Simulation summary

vdW-DF3-opt2 predicts that alpha-BaZn2As2 has a cell volume V (Z = 4) of 460.4 Å³.
TM gives Ge2W (space group I4/mmm, #139) (remark: doubtful: the cell isn't fully relaxed) a cell volume V of 89.35 Å³ and a number of formula units Z of 2.
MACE-MPA-0+D3(BJ) (machine-learned potential) predicts that the aluminum tantalum oxide AlTaO4 (space group F-43m, #216) has a cell volume V (24 atoms) of 575.2 Å³.
PET-OMat-S+D3(BJ) (machine-learned potential) gives InBrF (space group C2/m, #12) a cell volume V of 309.9 Å³, a number of formula units Z of 4 and a volume per atom of 25.82 Å³.
r2SCAN meta-GGA gives CaPdAl6 intermetallic (space group P4/mmm, #123) a cell volume V of 154.4 Å³ and a number of formula units Z of 1.
HSE06 hybrid DFT predicts that Li3H(NH2)2 (space group C2) has a cell volume V of 169.0 Å³ and a number of formula units Z of 2.
r2SCANh predicts that Zn8ZrTi7N16 (space group P1) has a cell volume V of 387.2 Å³, a number of formula units Z of 1 and a volume per atom of 12.10 Å³.
MS0 gives HfTaRh2 intermetallic (space group P-1, #2) a cell volume V of 132.4 Å³, a number of formula units Z of 2 and a volume per atom of 16.54 Å³.
r2SCAN meta-GGA predicts that the manganese palladium arsenide MnPdAs2 (space group P-3m1, #164) has a cell volume V of 68.84 Å³, a number of atoms in the cell of 4 and a volume per atom of 17.21 Å³.
rev-vdW-DF2 gives Sn6P3Se4S2 (space group C2/m, #12) a cell volume V (30 atoms) of 715.8 Å³.
optB88-vdW gives CsCl-type RhGa a cell volume V (2 atoms) of 28.53 Å³.
DFT (PBEsol) predicts that CdCuGeO4 (space group Pmc21, #26) has a cell volume V of 153.4 Å³ and a number of atoms in the cell of 14.
r2SCAN+D3(BJ)-ATM predicts that SrZnSn (space group P-6m2) has a cell volume V of 84.44 Å³ and a number of atoms in the cell of 3.
DFT (PBE) gives Magnéli phase V4O7 a cell volume V of 224.4 Å³, a number of atoms in the cell of 22 and a volume per atom of 10.20 Å³.
DFT (PBEsol) predicts that ordered PbS0.5Se0.5 (space group P3m1, #156) has a cell volume V of 133.0 Å³ and a number of atoms in the cell of 4.
BLYP predicts that the vanadium nitride V4N (space group Pm-3m, #221) has a cell volume V (5 atoms) of 62.79 Å³.
PET-OMAD-S (machine-learned potential) gives La2S2Se (space group Immm) a cell volume V of 326.6 Å³ and a number of formula units Z of 2.
AM05 gives Mg3Cu3Ge (space group R-3m) a cell volume V (hexagonal axes, 21 atoms) of 345.3 Å³.
DFT (PBEsol) predicts that the silver iodide AgI (space group Fm-3m, #225) has a cell volume V (8 atoms) of 214.3 Å³.
r2SCAN meta-GGA predicts that IrRh2Pt (space group I4/mmm) has a cell volume V of 113.6 Å³, a number of formula units Z of 2 and a volume per atom of 14.20 Å³.
HSE06 hybrid DFT predicts that TiWCu intermetallic (space group P4/nmm, #129) has a cell volume V (Z = 2) of 87.89 Å³.
DFT (PBEsol) predicts that the scandium aluminum nitride ScAlN2 (space group P-4m2, #115) has a cell volume V of 49.22 Å³ and a number of formula units Z of 1.
r2SCAN meta-GGA predicts that the magnesium rhodium phosphide Mg2Rh12P7 (space group P-6, #174) has a cell volume V of 293.2 Å³, a number of formula units Z of 1 and a volume per atom of 13.96 Å³.
DFT (PBE) predicts that cubic perovskite CsCaF3 has a cell volume V of 95.96 Å³, a number of atoms in the cell of 5 and a volume per atom of 19.19 Å³.
DFT (PBEsol) gives NaCl-type YSb a cell volume V (8 atoms) of 229.0 Å³.
MACE-MPA-0 (machine-learned potential) predicts that GeO2 (space group P6322, #182) has a cell volume V (12 atoms) of 219.9 Å³ and a volume per atom of 18.32 Å³.
r2SCAN+D3(BJ) gives BaZn2AgGa (space group I4mm) a cell volume V (10 atoms) of 220.8 Å³ and a volume per atom of 22.08 Å³.
DFT (PBEsol) gives ordered Zr0.5Ti0.5Si (space group Pmmn, #59) a cell volume V (8 atoms) of 129.5 Å³.
DFT (PBE) gives Li2Zn2PAs (space group R3m, #160) a cell volume V (hexagonal axes) of 302.3 Å³, a number of formula units Z of 3 and a volume per atom of 16.79 Å³.
SevenNet-0 (machine-learned potential) predicts that ScZr5 (space group Cm) has a cell volume V (Z = 2) of 282.6 Å³ and a volume per atom of 23.55 Å³.
DFT (PBE) gives the potassium manganese iodide KMnI4 (space group Fdd2, #43) a cell volume V of 2631 Å³ and a number of atoms in the cell of 48.
DFT (PBEsol) predicts that Co7Cu (space group C2/m) has a cell volume V (16 atoms) of 169.6 Å³ and a volume per atom of 10.60 Å³.